DFT results

Within DFT (r2SCAN), Ge5SeS4 (R3m) is found to have a volume of the unit cell (hexagonal axes) of 663.3 Å³, a number of atoms in the cell of 30 and a volume per atom of 22.11 Å³.
Within hybrid DFT (HSE06), MgAu2SnO4 (P2/m, No. 10) is found to have a volume of the unit cell of 107.4 Å³, a number of formula units Z of 1 and a volume per atom of 13.42 Å³.
Within MACE-MPA-0+D3(BJ) (machine-learned potential), ScAl3O6 (R3, No. 146) is found to have a volume of the unit cell (hexagonal axes, Z = 3) of 277.7 Å³ and a volume per atom of 9.256 Å³.
Sc16SeS (P-62m) was studied in PET-MAD-S 1.6 (machine-learned potential), where its volume of the unit cell equals 412.7 Å³, its number of formula units Z equals 1 and its volume per atom equals 22.93 Å³.